{"compound": "N4Y3Zr2", "space_group": "No. 164", "method": "r2SCAN+rVV10", "average QTAIM atomic volume of Y [Å^3]": 17.8, "average QTAIM atomic volume of Zr [Å^3]": 11.8, "average QTAIM atomic volume of N [Å^3]": 14.1}
{"compound": "F12KSc3Tl2", "space_group": "No. 166", "method": "HSE06 hybrid DFT", "calculated band gap [eV]": 6.61}
{"compound": "Fe4RhW", "space_group": "No. 216", "method": "r2SCAN meta-GGA", "absolute local spin moment on W including SOC [μB]": 0.78, "absolute local spin moment on Fe including SOC [μB]": 2.50, "absolute local spin moment on Rh including SOC [μB]": 0.46, "total spin magnetic moment with spin-orbit coupling [μB per formula unit]": 9.12}
{"compound": "AlAu5Cu4", "space_group": "No. 123", "system": "Au_Cu× (next to 1 Al, 8 Au and 5 Cu), relative to the pure elements, supercell of 40 atoms", "method": "optPBE-vdW", "remark": "doubtful: it includes the strain energy of another functional's geometry", "formation enthalpy [eV]": 0.48}